First-principles data

trigonal As1 Te1 Y1 Zn1 (P3m1, #156) was studied in r²SCAN+rVV10, under hydrostatic pressure, where its bulk modulus B under hydrostatic conditions equals 63 GPa.